Computed values

r²SCAN gives ytterbium replacing hafnium (Yb(Hf)) in amorphous HfO2 (EF = E_VBM, μ_Yb = E(fcc Yb), μ_Hf = E(hcp Hf), energies per atom, average over sites) (remark: the same calculation in HSE06 failed its lab check; a learned potential made the glass) a formation energy of the -1 charge state of 3.66 eV and a formation energy of the -2 charge state of 7.07 eV.
HSE predicts that interstitial chlorine (Cl(i)) in amorphous SrTiO3 (site-averaged, EF at the VBM, chemical potential referenced to molecular Cl2) (remark: this method failed its lab check; a learned potential made the glass) has a formation energy of the +1 charge state of -1.04 eV, a formation energy of the 0 charge state of 0.91 eV and a formation energy of the -1 charge state of 2.09 eV.
r²SCAN predicts that carbon replacing silicon (C(Si)) in amorphous SiO2 (averaged over sites, EF = E_VBM, μC from graphite, μ_Si from elemental Si) (remark: the same calculation in HSE06 failed its lab check; a learned potential made the glass) has a formation energy of the +1 charge state of 6.77 eV, a formation energy of the 0 charge state of 6.84 eV, a formation energy of the -1 charge state of 13.01 eV and a formation energy of the -2 charge state of 18.52 eV.
r²SCAN gives phosphorus replacing oxygen (P(O)) in amorphous SnO2 (averaged over sites, EF = E_VBM, chemical potentials from black P and the O2 molecule) (remark: the same calculation in HSE06 failed its lab check; a learned potential made the glass) a formation energy of the +1 charge state of 2.11 eV and a formation energy of the -1 charge state of 6.81 eV.